Calculated properties

r2SCAN predicts that monoclinic TaRhPt3 (space group C2/c) has an imaginary part of the interband dielectric function at 0.5 eV of 122, an imaginary part of the interband dielectric function at 0.75 eV of 71, an imaginary part of the interband dielectric function at 1 eV of 47, an imaginary part of the interband dielectric function at 1.25 eV of 37, an imaginary part of the interband dielectric function at 1.5 eV of 32 and an imaginary part of the interband dielectric function at 2 eV of 26.

r2SCAN gives triclinic HfTiNb4 (space group P-1) an imaginary part of the interband dielectric function at 3 eV of 16 and an imaginary part of the interband dielectric function at 5 eV of 14.

r2SCAN gives cubic Y2ZnGa (space group Fm-3m) an imaginary part of the interband dielectric function at 3 eV of 17 and an imaginary part of the interband dielectric function at 5 eV of 6.8.

r2SCAN gives tetragonal SrMg2ZnSn (space group I4mm) an imaginary part of the interband dielectric function at 3 eV of 11 and an imaginary part of the interband dielectric function at 5 eV of 4.5.

r2SCAN predicts that rhombohedral YbHfP2 (space group R-3m) has an imaginary part of the interband dielectric function at 0.5 eV of 31, an imaginary part of the interband dielectric function at 0.75 eV of 45, an imaginary part of the interband dielectric function at 1 eV of 23, an imaginary part of the interband dielectric function at 1.25 eV of 14, an imaginary part of the interband dielectric function at 1.5 eV of 9.5 and an imaginary part of the interband dielectric function at 2 eV of 11.

r2SCAN gives tetragonal Ca2Ni4AlGe3 (space group P-4m2) an imaginary part of the interband dielectric function at 3 eV of 7.3 and an imaginary part of the interband dielectric function at 5 eV of 6.8.

r2SCAN gives Pd3CuGa4 (space group R3) an imaginary part of the interband dielectric function at 3 eV of 16 and an imaginary part of the interband dielectric function at 5 eV of 6.7.

r2SCAN predicts that orthorhombic Ta5Zn (space group Cmmm) has an imaginary part of the interband dielectric function at 3 eV of 16 and an imaginary part of the interband dielectric function at 5 eV of 13.

r2SCAN predicts that tetragonal Ag2ZnIn (space group P4mm) has an imaginary part of the interband dielectric function at 0.5 eV of 47, an imaginary part of the interband dielectric function at 0.75 eV of 28, an imaginary part of the interband dielectric function at 1 eV of 33, an imaginary part of the interband dielectric function at 1.25 eV of 36, an imaginary part of the interband dielectric function at 1.5 eV of 22 and an imaginary part of the interband dielectric function at 2 eV of 17.

r2SCAN+rVV10 predicts that rhombohedral LaYTeS (space group R3m) has an imaginary part of the interband dielectric function at 3 eV of 4.1 and an imaginary part of the interband dielectric function at 5 eV of 6.1.

r2SCAN predicts that monoclinic Sc2V4Si3C3 (space group C2/c) has an imaginary part of the interband dielectric function at 0.5 eV of 93, an imaginary part of the interband dielectric function at 0.75 eV of 57, an imaginary part of the interband dielectric function at 1 eV of 38, an imaginary part of the interband dielectric function at 1.25 eV of 27, an imaginary part of the interband dielectric function at 1.5 eV of 23 and an imaginary part of the interband dielectric function at 2 eV of 17.

r2SCAN gives Sr2AuAl (space group P21/m) an imaginary part of the interband dielectric function at 3 eV of 5.1 and an imaginary part of the interband dielectric function at 5 eV of 4.7.

r2SCAN+rVV10 gives rhombohedral La8AsP3Te4 (space group R-3m) an imaginary part of the interband dielectric function at 3 eV of 5.7 and an imaginary part of the interband dielectric function at 5 eV of 8.8.

r2SCAN gives orthorhombic TbPd2Ga (space group Pnma) an imaginary part of the interband dielectric function at 3 eV of 12 and an imaginary part of the interband dielectric function at 5 eV of 5.6.

r2SCAN gives UTaB4 (space group P6/mmm) an imaginary part of the interband dielectric function at 3 eV of 16 and an imaginary part of the interband dielectric function at 5 eV of 10.

r2SCAN predicts that monoclinic ScPd4Sb (space group C2/m) has an imaginary part of the interband dielectric function at 0.5 eV of 44, an imaginary part of the interband dielectric function at 0.75 eV of 26, an imaginary part of the interband dielectric function at 1 eV of 21, an imaginary part of the interband dielectric function at 1.25 eV of 20, an imaginary part of the interband dielectric function at 1.5 eV of 18 and an imaginary part of the interband dielectric function at 2 eV of 16.

r2SCAN gives Ti4WPd3 (space group P4/mmm) an imaginary part of the interband dielectric function at 0.5 eV of 120, an imaginary part of the interband dielectric function at 0.75 eV of 62, an imaginary part of the interband dielectric function at 1 eV of 38, an imaginary part of the interband dielectric function at 1.25 eV of 29, an imaginary part of the interband dielectric function at 1.5 eV of 23 and an imaginary part of the interband dielectric function at 2 eV of 18.

r2SCAN gives Ru5RhAl6 (space group Cmmm) an imaginary part of the interband dielectric function at 3 eV of 11 and an imaginary part of the interband dielectric function at 5 eV of 5.6.

r2SCAN predicts that tetragonal Pd9Au2Sb (space group P4/mmm) has an imaginary part of the interband dielectric function at 3 eV of 11 and an imaginary part of the interband dielectric function at 5 eV of 5.3.

r2SCAN gives trigonal AmAgZnP2 (space group P3m1) an imaginary part of the interband dielectric function at 0.5 eV of 15, an imaginary part of the interband dielectric function at 0.75 eV of 8.0, an imaginary part of the interband dielectric function at 1 eV of 3.8, an imaginary part of the interband dielectric function at 1.25 eV of 6.5, an imaginary part of the interband dielectric function at 1.5 eV of 7.7 and an imaginary part of the interband dielectric function at 2 eV of 6.4.

r2SCAN gives Mg2Ag9Zn (space group P4/mmm) an imaginary part of the interband dielectric function at 3 eV of 7.5 and an imaginary part of the interband dielectric function at 5 eV of 3.3.

r2SCAN+rVV10 predicts that tetragonal LaInBi2 (space group P4/mmm) has an imaginary part of the interband dielectric function at 3 eV of 14 and an imaginary part of the interband dielectric function at 5 eV of 6.6.

r2SCAN predicts that Sr2LaAg2 (space group P4/mbm) has an imaginary part of the interband dielectric function at 0.5 eV of 59, an imaginary part of the interband dielectric function at 0.75 eV of 46, an imaginary part of the interband dielectric function at 1 eV of 33, an imaginary part of the interband dielectric function at 1.25 eV of 20, an imaginary part of the interband dielectric function at 1.5 eV of 16 and an imaginary part of the interband dielectric function at 2 eV of 13.

r2SCAN predicts that tetragonal Sc2ZrRh3 (space group P4/mmm) has an imaginary part of the interband dielectric function at 0.5 eV of 76, an imaginary part of the interband dielectric function at 0.75 eV of 34, an imaginary part of the interband dielectric function at 1 eV of 21, an imaginary part of the interband dielectric function at 1.25 eV of 19, an imaginary part of the interband dielectric function at 1.5 eV of 16 and an imaginary part of the interband dielectric function at 2 eV of 11.